r2SCAN+rVV10 with HSE06 band edges run on rhombohedral CaSeSrTe (R3m), H at an interstitial site finished: (+/-) level relative to the valence band maximum = 1.02 eV, (+/-) level's depth below the conduction band minimum = 1.39 eV
DFT-HSE06 run on orthorhombic Ca2AgBiS4 (calcium silver bismuth sulfide) (Fmm2), vanadium-on-Ca substitution finished: (+/0) level relative to the valence band maximum = 0.27 eV, (+/0) level's depth below the conduction band minimum = 1.04 eV
r2SCAN+rVV10 with HSE06 band edges run on monoclinic PSbSr2Zn (P2_1/m), H at an interstitial site finished: (+/-) level relative to the valence band maximum = 0.18 eV, (+/-) level's depth below the conduction band minimum = 0.81 eV
r2SCAN+rVV10 with HSE06 band edges run on PNF2 (Cmc21), N on F's site finished: (+/0) level relative to the valence band maximum = 2.06 eV, (+/0) level's depth below the conduction band minimum = 5.60 eV, (0/-) level relative to the valence band maximum = 3.50 eV, (0/-) level's depth below the conduction band minimum = 4.16 eV, (-/2-) level relative to the valence band maximum = 4.60 eV, (-/2-) level's depth below the conduction band minimum = 3.06 eV
DD-RSH-CAM run on monoclinic GeO6Si2 (C2/c), Al-on-Ge substitution (remark: further charges may be stable) finished: (0/-) level relative to the valence band maximum = 3.42 eV, (0/-) level's depth below the conduction band minimum = 6.41 eV
DFT-HSE06 run on rhombohedral Al4CdSSb4 (R3m), Mg-on-Al substitution, Wyckoff position 3a (0, 0, 0.39) (remark: further charges may be stable) finished: (0/-) level relative to the valence band maximum = 0.05 eV, (0/-) level's depth below the conduction band minimum = 1.29 eV
r2SCAN with HSE06 band edges run on β-SbO2 (C2/c), S on O's site, site 8f at 0.19 0.45 0.68 finished: (0/2-) level relative to the valence band maximum = 3.34 eV, (0/2-) level's depth below the conduction band minimum = 0.17 eV
DFT-HSE06 run on zinc blende GeSi, B-on-Ge substitution finished: (0/-) level relative to the valence band maximum = 0.03 eV